Calculated properties

We ran HSE06 on Ir5Co7 [P3m1] (remark: not the ground state) and found that its net moment is 16.99 μB/formula unit.
When Ba2Co2AlF11 [P32] is calculated with r²SCAN+U (remark: the magnetic order is undecided), the net magnetic moment is 0.00 μB/formula unit.
We ran WC on CoPdAg2In [P3m1] (remark: another spin order may be lower) and found that its total spin moment is 1.94 μB/formula unit.
We ran r²SCAN+rVV10 on K3Ce2ScSe6 [C2/m] and found that its net magnetisation per formula unit is 0.00 μ_B.
When TiMnCo3Sn2 [R-3m] is calculated with r2SCAN, the net magnetic moment is 4.04 μB per formula unit.
We ran r2SCAN on BaPt2Pb2 [P21/m] and found that its total magnetic moment is 0.00 μB/formula unit.
When SrBiO3 [C2/m] is calculated with r2SCAN, the magnetic moment is 0.00 μB per formula unit.
When Ho2(BF4)3F3 [P63/mmc] is calculated with HSE06 (remark: 4f moments left out), the total magnetic moment is 0.00 μB/formula unit.
When CuMnMo2O8 [P-1] is calculated with PBE+U (remark: another spin order may be lower), the total magnetic moment is 4.00 μB per formula unit.
When Cs2Ru8Ir4Al7Ge3Si2 [I4/mmm] is calculated with r²SCAN+rVV10, the total spin moment is 0.00 μB/formula unit.
We ran r2SCAN on CaTaSbO6 [P312] and found that its net moment per formula unit is 0.00 μB.
We ran r²SCAN+rVV10 on Ga2SiS5 [I-42d] and found that its total magnetic moment is 0.00 μB per formula unit.
We ran r2SCAN on NbSi4N7 [F-43m] and found that its net magnetic moment is 0.00 μB per formula unit.
We ran PBEsol on FePd2Ni5 [C2/m] (remark: another spin order may be lower) and found that its total magnetic moment is 6.33 μB per formula unit.
When FePd2PtNi4 [P4mm] is calculated with PBEsol (remark: another spin order may be lower), the net magnetisation per formula unit is 6.43 μ_B.
We ran r2SCAN on Mn6WO12 [R-3] and found that its magnetic moment is 0.00 μB/formula unit.
When Ni2P [P-62m] is calculated with revPBE, the net moment is 0.00 μB/formula unit.
When LaPu2B6C3 [R-3m] is calculated with PBEsol+SOC (remark: not the ground state), the total magnetic moment is 7.94 μB per formula unit.
When CuWF8 [P63/mmc] is calculated with r²SCAN+rVV10 (remark: the magnetic order is undecided), the magnetic moment is 0.00 μB per formula unit.
We ran r2SCAN on TiMnPt2 [P4/mmm] and found that its magnetic moment is 0.63 μB/formula unit.
When TlZn3PTe3 [R3m] is calculated with r²SCAN+rVV10, the net magnetic moment is 0.00 μB per formula unit.
When NiNb3S6 [P6322] is calculated with r2SCAN, the total magnetic moment per formula unit is 0.00 μB.
When NaBa2Fe2N3 [C2/c] is calculated with r2SCAN, the total magnetic moment per formula unit is 0.00 μB.
We ran r2SCAN on Cs2AgNiF6 [R-3m] (remark: another spin order may be lower) and found that its net moment is 1.0 μB/formula unit.
We ran HSE12 on Gd2BiO2 [I4/mmm] (remark: other calculations of this phase find no net moment) and found that its total magnetic moment is 14.03 μB per formula unit.
When Cs2KMn3Cl9 [R3m] is calculated with r²SCAN+U+rVV10, the total spin moment is 0.00 μB per formula unit.
When RaBaSi [Pnma] is calculated with HSE06, the total spin moment is 0.00 μB per formula unit.
When Cs2Ag3TlP2 [R-3m] is calculated with r²SCAN+rVV10, the total magnetic moment is 0.00 μB/formula unit.
When Ti3NiZn2 [P4mm] is calculated with r²SCAN+rVV10, the magnetic moment is 0.00 μB/formula unit.
We ran r²SCAN+rVV10 on Cs2NbI4F2 [I4/mmm] and found that its net magnetisation per formula unit is 0.00 μ_B.
We ran r²SCAN+rVV10 on NbIBr3 [Immm] and found that its total spin moment per formula unit is 0.00 μB.
When HfPtVS6 [P-31m] is calculated with rev-vdW-DF2 (remark: another spin order may be lower), the magnetic moment per formula unit is 1.00 μB.